Calculated properties

- VMoF6 (I4/mmm): DFT-PBEsol unit cell volume 249.3 Å³, number of atoms in the cell 16
- FeCoPt2 (Cmmm): PET-OMat-S (machine-learned potential) cell volume V (Z = 2) 110.0 Å³, volume per atom 13.76 Å³
- Rh4NiAu (P4/mmm): GAM unit-cell volume 86.81 Å³, number of atoms in the cell 6, volume per atom 14.47 Å³
- Na3Dy4Cu24BeO32 (R3): r²SCAN+U volume of the unit cell (hexagonal axes, Z = 3) 2033 Å³, volume per atom 10.59 Å³
- Ca3MoO5 (C2/m): DFT-r2SCAN unit cell volume (Z = 8) 959.8 Å³
- CH3N3O2Se (P-1): r²SCAN+D3(BJ) volume of the conventional unit cell (Z = 2) 232.5 Å³
- CdSiP2 (I-42d): vdW-DF2 unit-cell volume (16 atoms) 369.6 Å³
- tausonite (SrTiO3): PBE+U volume of the unit cell 61.98 Å³, number of atoms in the cell 5, volume per atom 12.40 Å³